r²SCAN+rVV10 run on BI3 (space group P63/m) finished: NN B–I separation = 2.12 Å
r2SCAN meta-GGA run on Ca8Pd2Sn (space group C2/m) finished: NN Ca–Pd separation = 2.97 Å, NN Ca–Sn separation = 3.30 Å
r2SCAN meta-GGA run on LaAlGe (space group P63/mmc, No. 194) finished: NN Al–Ge separation = 2.47 Å, NN La–Al separation = 3.34 Å
r2SCAN meta-GGA run on weberite-type La3TaO7 finished: NN Ta–O separation = 1.99 Å, NN La–O separation = 2.33 Å
r2SCAN meta-GGA run on LuRh3B2 (space group P6/mmm, No. 191) finished: NN Rh–B separation = 2.19 Å, NN Lu–B separation = 3.09 Å
r2SCAN meta-GGA run on In2Sn2O7 (space group Fd-3m, No. 227) finished: NN Sn–O separation = 2.04 Å, NN In–O separation = 2.22 Å
r²SCAN+rVV10 run on Tl2IBr (space group P4/mmm, No. 123) finished: NN Tl–Br separation = 3.40 Å, NN Tl–I separation = 3.40 Å
r2SCAN meta-GGA run on MgZn17In (space group R3m, No. 160) finished: d_NN(Zn–Zn) = 2.52 Å, NN Zn–In separation = 2.87 Å, NN Mg–Zn separation = 3.00 Å
r²SCAN+rVV10 run on TbAl3Cl12 (space group P3112, No. 151) finished: NN Al–Cl separation = 2.09 Å, NN Tb–Cl separation = 2.74 Å
r²SCAN+U run on Ti2VO3(PO4) (space group P1) finished: NN P–O separation = 1.52 Å, NN Ti–O separation = 1.80 Å, NN V–O separation = 2.06 Å
r²SCAN+rVV10 run on Rb2Tl3NpS6 (space group C2/m, No. 12) finished: NN Np–S separation = 2.48 Å, NN Tl–S separation = 2.93 Å, NN Rb–S separation = 3.25 Å
r2SCAN meta-GGA run on SrCa8Ag6 (space group R-3, No. 148) finished: NN Ca–Ag separation = 3.13 Å, NN Sr–Ag separation = 3.25 Å
r²SCAN+U run on Tl2MnPuCl8 (space group P-1) finished: NN Mn–Cl separation = 2.43 Å, NN Pu–Cl separation = 2.57 Å, NN Tl–Cl separation = 3.05 Å
r2SCAN meta-GGA run on Zr2Fe5GaB2 (space group P4/mbm, No. 127) finished: NN Fe–B separation = 2.15 Å, NN Zr–B separation = 2.52 Å, NN Fe–Ga separation = 2.59 Å
r²SCAN+rVV10 run on C16H12ClFO3S (space group P-1, No. 2) finished: NN C–H separation = 1.08 Å, NN C–F separation = 1.35 Å, NN C–O separation = 1.36 Å, d_NN(C–C) = 1.37 Å, NN O–S separation = 1.44 Å, NN C–Cl separation = 1.74 Å
r²SCAN+rVV10 run on C8H10N4NiO6 (space group P21/c, No. 14) finished: NN Ni–N separation = 2.04 Å